Simulation summary

r2SCAN run on La₃O₃Sb(010) (space group No. 12), terminated by La3O3Sb over La3O3Sb finished: surface formation energy = 1.08 J m-2
PET-MAD-S 1.6 (machine-learned potential) run on VWSi4 (space group P4/mmm), (110) surface, 9.0 Å film finished: surface formation energy = 2.40 J m-2
r2SCAN+rVV10 run on sodium hexabromorhenate(101̄4) (space group No. 148) finished: surface formation energy = 0.20 J m-2
r2SCAN run on Na₁₃Pb₂(131) (space group No. 2) finished: surface formation energy = 0.26 J m-2